First-principles data

Within r2SCAN+rVV10, glassy SiO₂-Al₂O₃-TiO₂ (17.8 mol% TiO₂ and 11.1 mol% Al₂O₃, balance SiO₂) (remark: a learned potential made the glass) is found to have a c_v (harmonic, 100 K) of 0.263 J/(g K), a c_v (harmonic, 150 K) of 0.414 J/(g K), a c_v (harmonic, 200 K) of 0.540 J/(g K), a c_v (harmonic, 250 K) of 0.645 J/(g K), a c_v (harmonic, 300 K) of 0.731 J/(g K) and a c_v (harmonic, 400 K) of 0.859 J/(g K).
YVRh₂Sb₂ (Pmn2₁) was studied in r²SCAN, where its effective mass of electrons equals 1.60 m_0.
Within r2SCAN + SOC, holes in alpha-Sr3(PO4)2 (R-3m) is found to have a S at carrier concentration 1e+18 cm⁻³ and T = 300 K of 698 μV/K, a S at carrier concentration 1e+19 cm⁻³ and T = 300 K of 500 μV/K, a S at carrier concentration 1e+20 cm⁻³ and T = 300 K of 305 μV/K and a S at carrier concentration 1e+21 cm⁻³ and T = 300 K of 129 μV/K.
Within r²SCAN, Sr2Ca2Cu3GaO9 (Ima2) (remark: metallic, and in good metals electrons carry most of the heat) is found to have a ratio of bulk modulus to shear modulus of 1.96, a longitudinal acoustic velocity of 6.40 km/s, a speed of sound (transverse waves) of 3.53 km/s, a Debye-averaged speed of sound of 3.93 km/s, a Debye temperature T_D of 505 K and a κ_min of 1.4 W m-1 K-1.
Within HSE, RbEuCr₂O₈ (C2/m) is found to have a calculated direct gap E_g^dir of 3.37 eV.
glassy HfO₂-Y₂O₃-Al₂O₃-ZrO₂ (16.9 mol% Y₂O₃, 13 mol% Al₂O₃ and 7.8 mol% ZrO₂, balance HfO₂) was studied in r2SCAN+rVV10 (remark: a learned potential made the glass; this method failed its lab check; its conductivities tend to be low), where its κ_AF at 100 K equals 0.411 W m-1 K-1, its κ_AF at 150 K equals 0.581 W m-1 K-1, its κ_AF at 200 K equals 0.709 W m-1 K-1, its κ_AF at 250 K equals 0.802 W m-1 K-1, its κ_AF at 400 K equals 0.952 W m-1 K-1 and its κ_AF at 500 K equals 0.999 W m-1 K-1.
Within r²SCAN, Sc₄O₄SeS₂ (Pc) is found to have a total magnetic moment per atom of 0.00 μ_B/atom.
NbVN2 (P-6) was studied in GGA-PBEsol, where its volume per atom equals 9.6 Å3/atom.
Within r²SCAN, Sr2PdPtSn4 (Amm2) is found to have a Pd-site V_zz of -2.40 ×10²¹ V/m², a magnitude of the Pd quadrupole coupling constant of 38.4 MHz and a position of the highest-frequency peak in the palladium NQR spectrum of 11.2 MHz.
BiSI (P3m1) was studied in AFQMC, where its cohesion energy equals 2.761 eV/atom.
TlHg₂PdF₈ (P-1) was studied in HSE, where its size of the largest magnetic moment inside any palladium atomic sphere equals 0.64 μ_B.
Within r²SCAN, HfCuGeAs (P4/nmm) is found to have a Hf-site V_zz of 2.75 ×10²¹ V/m², a hafnium electric field gradient (EFG) asymmetry parameter of 0.00, a magnitude of the Hf quadrupole coupling constant of 224 MHz, a position of the highest-frequency peak in the hafnium NQR spectrum of 48.1 MHz, a Cu-site V_zz of 1.42 ×10²¹ V/m² and a copper electric field gradient (EFG) asymmetry parameter of 0.00.